Simulation summary

r2SCAN+rVV10 predicts that amorphous lanthanum aluminum zirconium oxide (Al/(La+Al+Zr) = 0.28, Zr/(La+Al+Zr) = 0.23) (remark: a learned potential made the glass) has a ρ of 5.415 g/cm^3, a tensile modulus of 98.151 GPa, an average cation CN of 6.043, a mean bond distance of 2.268 Å and a formation energy E_f of -3.603 eV per atom. r2SCAN gives LiNb₂O₄ (Pnnm) a mass density of 5.44 g/cm^3. r2SCAN gives MgPt₁₅Si₈ (I4̄m2) a mass density of 14.09 g/cm^3, a signed distance to the hull of all other phases (positive above) of 57 meV atom⁻¹, a cohesion energy of 5.90 eV per atom and a DOS at EF of 0.34 per eV per atom. r2SCAN gives IrNiZr (Imma) a mass density of 12.43 g/cm^3, a signed distance to the hull of all other phases (positive above) of 42 meV atom⁻¹, a cohesion energy of 6.49 eV per atom and a DOS at EF of 1.05 per eV per atom.